First-principles data

Q: What does r²SCAN+rVV10 give for C<sub>18</sub>H<sub>24</sub>N<sub>4</sub>O<sub>8</sub>S<sub>2</sub> [P-1]?
A: The bulk modulus is 16 GPa.

Task: estimate the r2SCAN result for Ba2Cu2GaF12 [P-1].
Answer: hole mass (at 4° from a) 5.2 m_e and hole mass (along [01−1]) 48 m_e

Task: estimate the r2SCAN result for Sr2Pd5Ge3 [Ibam].
Answer: electrons per atom (filled shells, Pd 4d) 9.4, band centre from the Fermi level (filled shells, Pd 4d) -3.25 eV, electrons per atom (filled shells, Ge 4s) 1.5, band centre from the Fermi level (filled shells, Ge 4s) -8.87 eV, electrons per atom (filled shells, Ge 4p) 3.0 and band centre from the Fermi level (filled shells, Ge 4p) -3.21 eV

Task: estimate the PBEsol result for Sn<sub>2</sub>Tl<sub>4</sub>La<sub>3</sub> [C2/m].
Answer: volume 29.4 Å³/atom

Task: estimate the r2SCAN result for NiCo<sub>2</sub>Zr<sub>8</sub> [C2/m].
Answer: shear modulus 36.8 GPa, Young's modulus 99.3 GPa, Poisson ratio 0.35, density 7.02 g/cm³, hydrostatic bulk modulus 109 GPa and universal anisotropy index 0.26

Task: estimate the r2SCAN result for Cs2Li4BiSb [Pmm2] (remark: doubtful).
Answer: mean electronic relative permittivity 6.034 and long-wavelength refractive index (mean over directions) 2.456

Task: estimate the r2SCAN result for CuGa2AsSe2 [I-4m2].
Answer: mean Bader charge (Cu) 0.41 e, mean Bader charge (Ga) 0.91 e, mean Bader charge (As) -0.75 e and mean Bader charge (Se) -0.74 e

Task: estimate the r2SCAN result for PaCr<sub>2</sub>TlO<sub>8</sub> [C2/m].
Answer: sizes of spin moments (with spin-orbit coupling, Cr) 0.70 μB and net spin moment (with spin-orbit coupling) 2.00 μB per formula unit

Task: estimate the PBEsol + SOC result for SnPd<sub>2</sub>SrSi [P4/nmm].
Answer: resistivity rise at 300 K 0.35 % per K, resistivity at 77 K 6.2 μΩ cm, resistivity of 8nm wire along best of three axes at 300 K 37 μΩ cm, current weighted mean free path at 300 K 5.7 nm, Drude lifetime at 300 K 7.3 fs and electronic thermal conductivity by Wiedemann Franz at 300 K 24 W/(m K)

Task: estimate the r²SCAN+rVV10 result for a film of cubic Laves phase YNi<sub>2</sub>(100) on tetragonal Zr<sub>3</sub>GeO<sub>8</sub>(001) (remark: this method failed a lab check: work of separation).
Answer: work of separation 2.67 J/m²

Task: estimate the PET-MAD-S 1.6 (machine-learned potential) result for Zn<sub>2</sub>HgCdSe<sub>3</sub>Te [P1].
Answer: bulk modulus 50 GPa

Task: estimate the r²SCAN+U result for Mn2Cr3O12 [P21/c].
Answer: energy above hull 35 meV/atom and density 3.22 g/cm³

Q: What does r²SCAN with HSE06's shift give for a-AgAsS (atomic ratio Ag:As:S = 11:31:58) (remark: a learned potential made the glass)?
A: The refractive index at 1550 nm is 2.653.

Task: estimate the r2SCAN result for Al<sub>4</sub>IrRu<sub>2</sub>Ni [R-3m].
Answer: resistivity times mean free path along worst axis 20.3 ×10⁻¹⁶ Ω m²

Q: What does r²SCAN+rVV10 give for Hg<sub>3</sub>SiO<sub>2</sub>F<sub>6</sub> [P-3m1]?
A: The volume is 15.2 Å³/atom.

Q: What does r2SCAN give for α-Mg<sub>2</sub>C<sub>3</sub> (at 300 kelvin)?
A: The lattice thermal conductivity is 29 W/(m K), the isotopically pure lattice thermal conductivity is 31 W/(m K), the lattice thermal conductivity in 100 nm grains is 17 W/(m K), the lattice thermal diffusivity is 13 mm²/s, the isochoric heat capacity is 2.21 MJ/(m³ K) and the heat capacity weighted anharmonic linewidth percent of frequency is 0.79.

Task: estimate the r²SCAN+DMFT at 600 K with a fixed double counting result for Co<sub>2</sub>FeY<sub>2</sub> [Cmce] (double counting: fixed, bands: r2scan, kelvin: 600).
Answer: magnetic ions' share of the states at the poorer edge of the gap by DMFT, taken as 0 if there is no gap or a wide band sets it 0.00 % and mean lasting moment of the Fe atoms by DMFT 1.39 μB

Q: What does r²SCAN+rVV10 give for RbLiPtBr6 [P312]?
A: The mean Bader charge (Rb) is 0.87 e, the mean Bader charge (Li) is 0.90 e, the mean Bader charge (Pt) is 0.70 e and the mean Bader charge (Br) is -0.41 e.

Task: estimate the HSE06 result for SnPd<sub>2</sub>Ni<sub>2</sub>Si [P4mm].
Answer: calculated band gap 0.00 eV

Task: estimate the r²SCAN + SOC result for rhombohedral Bi [R-3m] (remark: The undoped crystal's own electrons and holes change the coefficient by 10 μV/K or more up to 10¹⁹ per cm³ at 300 K, up to 10²⁰ at 600 K and up to 10²⁰ at 900 K, and the second set's often at heavier doping and lower temperature too. Those values, of which some even have their sign reversed, hang on the overlap, and on giving electrons and holes the same relaxation time. r2SCAN can close a real gap. HSE06 gives these bands no gap).
Answer: undoped Seebeck coefficient (a, 300 K) -67 μV/K, undoped Seebeck coefficient (a, 600 K) -22 μV/K, undoped Seebeck coefficient (a, 900 K) 2 μV/K, undoped Seebeck coefficient (c, 300 K) -108 μV/K, undoped Seebeck coefficient (c, 600 K) -65 μV/K and undoped Seebeck coefficient (c, 900 K) -52 μV/K

Task: estimate the HSE06 + SOC result for electrons in Ag2CdGeTe2Se2 [C2].
Answer: Seebeck coefficient at 300 K (doping 1e+18 per cm³) -208 μV/K, Seebeck coefficient at 300 K (doping 1e+19 per cm³) -69 μV/K and Seebeck coefficient at 300 K (doping 1e+20 per cm³) -43 μV/K

Q: What does r²SCAN+U give for Pu<sub>2</sub>ScCaO<sub>8</sub> [P2]?
A: The other spins edge below the valence band top is 0.84 eV and the other spins edge above the conduction band bottom is 1.03 eV.

Q: What does r²SCAN+rVV10 give for SnUSe<sub>3</sub> [P2<sub>1</sub>/m]?
A: The field gradient Vzz (Sn) is -8.55 ×10²¹ V/m² and the field gradient's asymmetry (Sn) is 0.11.

Q: What does r²SCAN with HSE06 band edges give for a nitrogen dopant on an arsenic site in skutterudite IrAs<sub>3</sub> (at the chemical potential limit most favorable to the defect) (remark: further charges may be stable)?
A: The formation energy with Fermi level in mid gap is 3.58 eV.